First-principles data

## monoclinic Zn2CoY8 in C2/m
r2SCAN results
average Y Bader charge: 1.03 e
average Co Bader charge: -3.12 e
average Zn Bader charge: -2.54 e

## triclinic RuCaO4 in P-1
r2SCAN results
bandgap pressure coefficient αP: -5.6 meV/GPa
theoretical hydrostatic deformation potential of the gap (dE_g/dlnV): 0.45 eV
theoretical change in the smallest direct energy gap per unit volumetric strain: 0.34 eV
slope of ln(magnetic moment) vs. ln(volume): 0.13
modulus of hydrostatic compression: 80.1 GPa